Computed values

| Compound | Space group | Method | Remark | Result |
|---|---|---|---|---|
| NiMn2N3 | Immm | r2SCAN, harmonic, at constant volume | - | constant-volume heat capacity at 298 K (r2SCAN, harmonic approximation) 119.4 J/(mol K) |
| BSi2As | I-42d | PET-OMAD-S (machine-learned potential) | - | lowest zone-centre optic mode frequency (negative when imaginary) 142.9 cm^-1; mean coefficient of linear thermal expansion at T = 300 K 4.886 10⁻⁶/K; Grüneisen γ(300 K) 0.800; C_P(T = 300 K) 75.56 J/(mol K); entropy (298.15 K) 75.00 J/(mol K) |
| Ba2PtNiS6 | Fm-3m | PBEsol+DMFT | - | linear specific heat coefficient γ 28.11 mJ/(mol K²) |
| Tl4Cu3Br10 | I4/mmm | r2SCAN+rVV10 | - | energy above the ground-state hull 18 meV/atom; atomization energy per atom 2.81 eV/atom; N(E_F) 0.37 per eV per atom; unrenormalized Sommerfeld coefficient γ_0 14.6 mJ/(mol K²); density 6.50 g/cc; DFT+SOC formation energy -0.611 eV/atom |
| Sc5Ni4Ag | P4/mmm | r²SCAN | - | energy above the ground-state hull 2 meV/atom; atomization energy per atom 4.59 eV/atom; N(E_F) 0.74 per eV per atom; unrenormalized Sommerfeld coefficient γ_0 17.5 mJ/(mol K²); density 5.74 g/cc |
| Zr2PdAl3 | R-3m | PBEsol+DMFT | - | linear specific heat coefficient γ 14.442 mJ/(mol K²) |
| CuPt-ordered GaP0.5As0.5 | - | r²SCAN | - | entropy (298.15 K) 56.92 J/(mol K) |
| Sr3In | Immm | r²SCAN | - | energy above the ground-state hull 93 meV/atom; atomization energy per atom 2.20 eV/atom; N(E_F) 0.67 per eV per atom; unrenormalized Sommerfeld coefficient γ_0 6.36 mJ/(mol K²); density 3.59 g/cc |
| Si0.51Al0.49O1.05N0.47 glass | - | r2SCAN+rVV10 | a learned potential made the glass | S_vib(300 K) 1.49 k_B per atom; vibrational zero-point energy 100 meV/atom |
| NiRh4Ga5 | P4/mmm | r²SCAN | - | energy above the ground-state hull 18 meV/atom; atomization energy per atom 4.71 eV/atom; N(E_F) 0.41 per eV per atom; unrenormalized Sommerfeld coefficient γ_0 9.6 mJ/(mol K²); density 10.28 g/cc |
| Lu5Si3O | I4/mcm | r²SCAN | - | energy above the ground-state hull 34 meV/atom; atomization energy per atom 5.60 eV/atom; N(E_F) 0.49 per eV per atom; unrenormalized Sommerfeld coefficient γ_0 10.35 mJ/(mol K²); density 8.85 g/cc |
| ZrNiCu4 | F-43m | PBEsol+DMFT | - | linear specific heat coefficient γ 4.854 mJ/(mol K²) |